Computed values

Task: estimate the r²SCAN+rVV10 result for Sr2BiSnSe5 (Cmc21).
Answer: Bi 6s orbital occupancy per atom 2.0, bismuth 6s band centre (filled states only, Fermi level at zero) -11.60 eV, Bi 6p orbital occupancy per atom 2.3, Sn 5s orbital occupancy per atom 1.5, tin 5s band centre (filled states only, Fermi level at zero) -7.95 eV and Sn 5p orbital occupancy per atom 2.1

Q: What does r²SCAN+U give for spinel CdCr2O4 (Fd-3m)?
A: The Cd 4d orbital occupancy per atom is 9.9, the cadmium 4d band centre (filled states only, valence band top at zero) is -7.32 eV, the Cr 3d orbital occupancy per atom is 4.1, the chromium 3d band centre (filled states only, valence band top at zero) is -2.15 eV, the O 2p orbital occupancy per atom is 5.1 and the oxygen 2p band centre (filled states only, valence band top at zero) is -3.50 eV.

Task: estimate the r²SCAN+U result for Ni7(TeO3)6Cl2 (R-3).
Answer: Ni 3d orbital occupancy per atom 8.2, nickel 3d band centre (filled states only, valence band top at zero) -2.75 eV, Te 5s orbital occupancy per atom 1.3, tellurium 5s band centre (filled states only, valence band top at zero) -8.35 eV, Te 5p orbital occupancy per atom 1.9 and tellurium 5p band centre (filled states only, valence band top at zero) -4.26 eV

Task: estimate the r²SCAN result for Y2VIr4Ge3 (P-4m2).
Answer: Ge 4s orbital occupancy per atom 1.3, germanium 4s band centre (filled states only, Fermi level at zero) -9.84 eV, Ge 4p orbital occupancy per atom 2.9 and germanium 4p band centre (filled states only, Fermi level at zero) -4.20 eV

Q: What does r²SCAN give for La2Ag6Zn (P-3m1)?
A: The La 5d orbital occupancy per atom is 2.4, the lanthanum 5d band centre (filled states only, Fermi level at zero) is -2.13 eV, the La 4f orbital occupancy per atom is 0.1, the lanthanum 4f band centre (filled states only, Fermi level at zero) is -2.07 eV, the Ag 4d orbital occupancy per atom is 9.8 and the silver 4d band centre (filled states only, Fermi level at zero) is -5.02 eV.

Q: What does r²SCAN+U give for RaCuP2O7 (P-1)?
A: The Cu 3d orbital occupancy per atom is 9.2, the copper 3d band centre (filled states only, valence band top at zero) is -3.07 eV, the P 3p orbital occupancy per atom is 1.1, the phosphorus 3p band centre (filled states only, valence band top at zero) is -5.22 eV, the O 2p orbital occupancy per atom is 5.1 and the oxygen 2p band centre (filled states only, valence band top at zero) is -2.87 eV.

Task: estimate the r²SCAN result for Ba4SnSb (I41/amd).
Answer: Sb 5s orbital occupancy per atom 1.8, antimony 5s band centre (filled states only, Fermi level at zero) -9.03 eV, Sb 5p orbital occupancy per atom 4.9 and antimony 5p band centre (filled states only, Fermi level at zero) -2.31 eV

Task: estimate the r²SCAN+rVV10 result for C2H12F5N6Sb (C2/m).
Answer: Sb 5s orbital occupancy per atom 1.6, antimony 5s band centre (filled states only, valence band top at zero) -4.92 eV, Sb 5p orbital occupancy per atom 1.2, antimony 5p band centre (filled states only, valence band top at zero) -3.44 eV, C 2p orbital occupancy per atom 1.8 and carbon 2p band centre (filled states only, valence band top at zero) -6.08 eV

Q: What does r²SCAN give for SrZnGa2Si (Imm2)?
A: The Si 3p orbital occupancy per atom is 3.4 and the silicon 3p band centre (filled states only, Fermi level at zero) is -3.34 eV.

Q: What does r²SCAN give for Sc6Fe2In (Immm)?
A: The In 5p orbital occupancy per atom is 3.0 and the indium 5p band centre (filled states only, Fermi level at zero) is -1.88 eV.

Q: What does r²SCAN give for CsAc(SO4)2 (P21/m)?
A: The Cs 5p orbital occupancy per atom is 6.0, the cesium 5p band centre (filled states only, valence band top at zero) is -5.45 eV, the Ac 6d orbital occupancy per atom is 1.0, the actinium 6d band centre (filled states only, valence band top at zero) is -4.11 eV, the Ac 5f orbital occupancy per atom is 0.4 and the actinium 5f band centre (filled states only, valence band top at zero) is -3.10 eV.

Task: estimate the r²SCAN result for ZnGeP (C2/m).
Answer: P 3p orbital occupancy per atom 3.9 and phosphorus 3p band centre (filled states only, valence band top at zero) -3.89 eV